Computed values

r2SCAN+SOC predicts that GaBeB [F-43m, No. 216] has a volume of the unit cell (12 atoms) of 123.2 Å³.

MACE-MPA-0 (machine-learned potential) predicts that PtLiNa3O4 [Cm, No. 8] has a volume of the unit cell of 243.1 Å³ and a number of formula units Z of 2.

LDA gives Bi3In5 [I4/mcm, No. 140] a volume of the unit cell (Z = 4) of 862.7 Å³.

PBEsol+D3(BJ) predicts that Bi2Li5K [P3m1, No. 156] has a volume of the unit cell of 187.5 Å³ and a number of formula units Z of 1.

rev-vdW-DF2 gives W2HfSe8 [P-3m1, No. 164] a volume of the unit cell (11 atoms) of 313.5 Å³.

r2SCAN+rVV10 gives GeSiCSn [R3m, No. 160] a volume of the unit cell (hexagonal axes) of 208.9 Å³ and a number of formula units Z of 3.

SevenNet-0 (machine-learned potential) gives SrBa2O3 [Immm, No. 71] a volume of the unit cell of 247.1 Å³ and a number of atoms in the cell of 12.

r2SCAN+U predicts that TiLa3O6 [P-1, No. 2] has a volume of the unit cell of 323.4 Å³ and a number of atoms in the cell of 20.

rigid-ion Morse (force field) gives argutite (germanium dioxide) a volume of the unit cell (6 atoms) of 56.43 Å³.

r²SCAN gives B4PNSb2 [Pmm2] a volume of the unit cell (8 atoms) of 105.3 Å³.

r2SCAN+rVV10 predicts that SrBa2SiCl2 [Immm, No. 71] has a volume of the unit cell of 403.7 Å³, a number of atoms in the cell of 12 and a volume per atom of 33.64 Å³.

r2SCAN+rVV10 gives RbCdIrCl6 [P312] a volume of the unit cell of 260.6 Å³, a number of atoms in the cell of 9 and a volume per atom of 28.96 Å³.

optB88-vdW gives PtIrCaO6 [P312, No. 149] a volume of the unit cell of 117.8 Å³ and a number of atoms in the cell of 9.

rev-vdW-DF2 gives Sb4SSeTe4 [R3m, No. 160] a volume of the unit cell (hexagonal axes) of 903.4 Å³ and a number of formula units Z of 3.

rVV10 predicts that AuC2N3 [Cmcm, No. 63] has a volume of the unit cell of 340.2 Å³, a number of atoms in the cell of 24 and a volume per atom of 14.18 Å³.

r²SCAN gives RbBe2InF8 [C2/m] a volume of the unit cell of 363.4 Å³ and a number of atoms in the cell of 24.

PET-OMat-S (machine-learned potential) predicts that Fe5NiO8 [R-3m] (remark: not the ground state) has a volume of the unit cell (hexagonal axes, Z = 3) of 463.6 Å³.

SevenNet-l3i5 (machine-learned potential) gives niobium(III) oxide (Nb2O3) [C2/c, No. 15] a volume of the unit cell (Z = 4) of 232.1 Å³ and a volume per atom of 11.60 Å³.

GGA-PBEsol gives RuNi2Si6 [P-3m1] a volume of the unit cell (Z = 1) of 122.4 Å³.

LDA predicts that 2H-gallium arsenide has a volume of the unit cell (4 atoms) of 89.25 Å³.

r²SCAN gives anatase-type tin dioxide a volume of the unit cell (12 atoms) of 163.2 Å³.

r²SCAN gives InIrMn2 [P4/mmm, No. 123] a volume of the unit cell of 65.72 Å³ and a number of formula units Z of 1.

r²SCAN predicts that ordered W1.5Mo1.5Al [Pmm2, No. 25] has a volume of the unit cell (8 atoms) of 121.9 Å³.

GGA-PBEsol predicts that Ca3AsIBr2 [P4/mmm] has a volume of the unit cell of 211.5 Å³ and a number of formula units Z of 1.